Simulation summary

CuAu-ordered GaAlN2 (P-4m2)
functional: DFT-PBEsol
unit-cell volume: 43.66 Å³
number of formula units Z: 1

CaEu₃Sn₈ (P3̄m1)
functional: HISS
remark: doubtful: it relaxed to a cell whose proportions differ from the given one's by over 8%
unit-cell volume: 379.9 Å³
number of atoms in the cell: 12

bismuth tellurium iodide (BiTeI) (C2/m)
functional: r²SCAN+rVV10
unit-cell volume: 448.1 Å³
number of atoms in the cell: 12
volume per atom: 37.34 Å³

YRhCd₄ (F4̄3m)
functional: CAM-B3LYP
unit-cell volume: 486.7 Å³
number of formula units Z: 4

Cs3AgS (P63/mmc)
functional: SevenNet-l3i5 (machine-learned potential)
remark: doubtful: it relaxed to a cell whose proportions differ from the given one's by over 8%
unit-cell volume: 586.9 Å³
number of atoms in the cell: 10

La₃CSb (Pm3̄m)
functional: PET-MAD-S 1.6 (machine-learned potential)
unit-cell volume (Z = 1): 137.9 Å³

SiGeO₄ (P4̄2₁m)
functional: PET-OMat-S (machine-learned potential)
unit-cell volume (12 atoms): 106.4 Å³

Sc₄IrCu₂In (R3̄m)
functional: DFT-r2SCAN
unit-cell volume (hexagonal axes, Z = 3): 438.2 Å³
volume per atom: 18.26 Å³

ScGe2SbSe5 (P3m1)
functional: rev-vdW-DF2
unit-cell volume: 217.1 Å³
number of atoms in the cell: 9

TaTi₂ (Cmmm)
functional: DFT-PBEsol
unit-cell volume (12 atoms): 201.3 Å³
volume per atom: 16.78 Å³

CaBi2O4 (R3m)
functional: DFT-PBE
unit-cell volume (hexagonal axes, 42 atoms): 745.7 Å³

ZnTaO₃ (P1̄)
functional: DFT-r2SCAN
unit-cell volume (Z = 2): 136.9 Å³